Simulation summary

* Ca3AgAu2 in P4/mmm: r2SCAN meta-GGA enthalpy of formation -0.6 eV per atom
* TiFe5 in Cmmm: r2SCAN meta-GGA enthalpy of formation -0.1 eV per atom